[DFT-r2SCAN] Zn2CuSr8 in P-1: volume = 44.5 Å³ per atom
[r2SCAN+U] KMoS2O8 in P-3: field gradient Vzz (K) = 1.90 ×10²¹ V/m², field gradient's asymmetry (K) = 0.00, quadrupole coupling size (K) = 2.77 MHz, highest NQR line (K) = 1.39 MHz, field gradient Vzz (Mo) = -2.85 ×10²¹ V/m², field gradient's asymmetry (Mo) = 0.00
[DFT-r2SCAN] Zr6ON in R-3: resistivity at 300 K = 63.0 μΩ cm
[r2SCAN+rVV10] Ag2P2O5F2 in C2/c: energy above hull = 2 meV/atom, cohesive energy = 4.59 eV/atom, density = 4.58 g/cm³
[a dielectric-dependent hybrid+SOC] interface of PbTiO3 with KNbO3, coherently strained to (001)-oriented NdScO3: hole barrier from the first layer into the second = 0.985 eV, computed first layer's gap = 2.327 eV, computed second layer's gap = 2.856 eV
[DFT-r2SCAN] Ru6Ca4O19 in I23: volume = 12.9 Å³ per atom
[r2SCAN+rVV10] tetragonal BaWO4 (001)/orthorhombic CaTiO3 (010) interface: work of separation = 1.36 J/m², shortest distance across = 2.16 Å, interface dipole = -0.554 eV
[PBE+D3] thortveitite-type Mn2P2O7 (remark: D3 may have made this false; in its own antiferromagnetic order): net magnetic moment = 0.00 μB per atom